Simulation summary

Crystal, Space group, Theory, Unit-cell volume (Z = 1) [Å³], Volume per atom [Å³]
Ni4CuZn5, "P4/mmm, tetragonal", r2SCAN, 117.5, 11.75